Computed values

## NbTe2Br2 (P-1)
r2SCAN+D3(BJ) results
longest Br bond length in the first coordination shell: 2.826 Å

## TeBr3 (Cm), pressure: 1.5 GPa
HSE06+D3 results
longest Br bond length in the first coordination shell: 2.831 Å
change in cell volume: -13.41 %